Within DFT (r2SCAN), lanthanum magnesium boride (LaMgB) (Cmcm) is found to have a lanthanum 5d occupation number per atom of 2.4, an EF-referenced center of mass of the occupied La 5d partial DOS of -1.67 eV, a lanthanum 4f occupation number per atom of 0.1, an EF-referenced center of mass of the occupied La 4f partial DOS of -1.42 eV, a boron 2p occupation number per atom of 2.4 and an EF-referenced center of mass of the occupied B 2p partial DOS of -3.38 eV.